| crystal | space group | method | remark | result |
|---|---|---|---|---|
| Pb3SeTe2 | Pmmn | r²SCAN | - | cell volume 397.0 Å³; number of atoms in the cell 12 |
| C$_{3}$H | P6$_{3}$/mcm | r²SCAN | - | cell volume 278.4 Å³; number of atoms in the cell 48 |
| C$_{5}$H$_{9}$Cl$_{4}$Hg$_{2}$NO$_{2}$ | P1 | rVV10 | doubtful: the cell isn't fully relaxed | cell volume (Z = 2) 616.4 Å³ |
| Ti$_{3}$C$_{2}$ | P$\bar{3}$m1 | LDA | - | cell volume (Z = 1) 57.47 Å³ |
| K$_{2}$PtF$_{4}$Cl$_{2}$ | I4/mmm | optB88-vdW | - | cell volume 340.0 Å³; number of formula units Z 2 |
| AlB2-type LuB$_{2}$ | P6/mmm | WC | - | cell volume 32.71 Å³; number of atoms in the cell 3 |
| ZrNb$_{2}$Si$_{2}$C$_{5}$ | R3m | GGA-PBEsol | - | cell volume (hexagonal axes) 387.4 Å³; number of atoms in the cell 30 |
| LiAg2I3 | Cmme | r2SCAN+rVV10 | - | cell volume (24 atoms) 747.1 Å³ |
| Ti$_{9}$Hg$_{3}$CN$_{2}$ | P$\bar{3}$m1 | HSE06 | - | cell volume 215.5 Å³; number of formula units Z 1 |
| Li$_{2}$TaNbN$_{4}$ | C2/m | LDA | - | cell volume (16 atoms) 159.6 Å³; volume per atom 9.976 Å³ |
| A15 Mo$_{3}$Ir | - | GGA-PBEsol | - | cell volume 120.6 Å³; number of atoms in the cell 8 |
| VAu$_{3}$ | I4/mmm | optPBE-vdW | not the ground state | cell volume 139.5 Å³; number of atoms in the cell 8; volume per atom 17.44 Å³ |
| LiScF4 | I-4m2 | r²SCAN | - | cell volume (12 atoms) 153.4 Å³ |
| Cu$_{6}$IrO$_{8}$Cl | Fm$\bar{3}$m | r²SCAN | - | cell volume (64 atoms) 739.8 Å³; volume per atom 11.56 Å³ |
| Ba3Rh8O16 | P-4m2 | r²SCAN | - | cell volume (27 atoms) 376.4 Å³; volume per atom 13.94 Å³ |
| SrCaSc$_{2}$P$_{2}$O$_{2}$ | Pm | SG4 | - | cell volume 175.8 Å³; number of atoms in the cell 8 |
| Sb2Se2Te | R3m | PBE+D3 | - | cell volume (hexagonal axes, 15 atoms) 431.4 Å³ |
| Hg$_{2}$Cd$_{2}$ZnSe$_{5}$ | C2 | r2SCAN+rVV10 | - | cell volume (20 atoms) 545.6 Å³ |
| BaCd$_{2}$CTe | P3m1 | GGA-PBE | - | cell volume 132.7 Å³; number of formula units Z 1 |
| WZ AlAs | - | r2SCAN+D4 | - | cell volume (Z = 2) 90.59 Å³; volume per atom 22.65 Å³ |
| Pt$_{2}$GeSi | Fm$\bar{3}$m | GGA-PBEsol | - | cell volume 237.0 Å³; number of formula units Z 4 |
| CrIn | Fd$\bar{3}$m | SevenNet-0 (machine-learned potential) | - | cell volume 293.5 Å³; number of formula units Z 8; volume per atom 18.35 Å³ |
| LuScAs$_{2}$O$_{8}$ | I$\bar{4}$m2 | LDA | - | cell volume 283.2 Å³; number of formula units Z 2 |
| Rb$_{2}$PBr$_{5}$ | I4mm | r2SCAN+rVV10 | - | cell volume (16 atoms) 546.9 Å³ |